Calculated properties

Task: estimate the r²SCAN+rVV10 result for trigonal K2GeF6.
Answer: modulus of elasticity in shear 20 GPa and Young modulus 52 GPa

Task: estimate the PBE result for α-AlLiO2.
Answer: softest optical mode frequency at q = 0 (negative if unstable) 242.9 cm⁻¹

Task: estimate the r2SCAN result for Rb2GeBr4 (No. 139).
Answer: volume 36.8 Å³/atom

Task: estimate the r²SCAN+rVV10 result for InS (Pnma).
Answer: theoretical density 4.70 g/cc and cohesive energy 3.55 eV per atom
In experiments on InS (Pnnm), the density is 5.18 g/cm³.

Q: What does PBE+D3(BJ) give for an ultrathin sheet of MoWS2Se2 (No. 6) (1-layer)?
A: The cleavage energy is 0.54 J/m^2.

Task: estimate the r2SCAN result for Ti2SeBr4 (No. 12) (bands: r2scan).
Answer: bandwidth W of the frontier d manifold 3.90 eV, largest hopping integral in the frontier d bands 0.499 eV, effective lattice dimensionality set by the strong intersite hopping amplitudes 1 and frontier d-level spread 1.46 eV

Q: What does r²SCAN+rVV10 with independent particles and r²SCAN+rVV10's gap give for potassium platinum telluride (K2PtTe) (No. 63)?
A: The high-frequency dielectric constant ε∞ in the independent-particle approximation is 11.21 and the spread in the absorption edge across light polarizations is 1.51 eV.

Q: What does r2SCAN give for the Mg-Ag-In compound MgAg2In (No. 225)?
A: The theoretical density is 7.87 g/cc, the energy above the lowest-energy combination of other phases is -9 meV/atom, the cohesive energy is 2.62 eV per atom and the density of states at the Fermi energy is 0.20 per eV per atom.

Task: estimate the r2SCAN result for Bi3RbO4I2 (No. 38).
Answer: enthalpy of formation -1.30 eV per atom

Q: What does r2SCAN give for ZnPbSeTe (No. 160)?
A: The harmonic mean of the directional hole effective masses is 0.578 m_0.

Q: What does r2SCAN give for rubidium calcium titanium oxide (Rb2CaTiO4) (No. 82)?
A: The theoretical density is 3.47 g/cc and the cohesive energy is 5.17 eV per atom.

Q: What does r2SCAN give for lanthanum niobium oxide (LaNbO4) (No. 36)?
A: The electronic contribution to the dielectric constant from r2SCAN is 5.01.

Q: What does PBEsol give for CaMg2As2 (P-3m1) (at 3 GPa)?
A: The softest optical mode frequency at q = 0 (negative if unstable) is 117.5 cm⁻¹, the average electronic part of the relative permittivity is 9.136, the average κL at 300 K is 7.707 W/m-K, the 300 K lattice thermal conductivity (LTC) transverse to the c axis is 7.804 W/m-K, the κph ∥ c at 300 K is 7.511 W/m-K and the Tr(κL)/3 at 300 K with zero isotopic mass variance is 7.795 W/m-K.

Q: What does PBEsol give for AlGa2P2Sb (No. 8) (remark: doubtful)?
A: The average electronic part of the relative permittivity is 11.92, the average κL at 300 K is 20.28 W/m-K, the Tr(κL)/3 at 300 K with zero isotopic mass variance is 20.67 W/m-K and the mean long-wavelength refractive index is 3.452.

Task: estimate the r²SCAN+U result for Mn3B2O6 (No. 12).
Answer: theoretical density 3.94 g/cc and energy above the lowest-energy combination of other phases 31 meV/atom
When Mn3B2O6 (jimboite, Pnnm) is measured, the density is 4.09 g/cm³ (calculated from cell, X-ray).

Task: estimate the r²SCAN+rVV10 result for La4Zn3Sb8 (P-42m).
Answer: max. eigenvalue of the ωp tensor 5.06 eV and plasma frequency anisotropy (ωp,max − ωp,min) 3.54 eV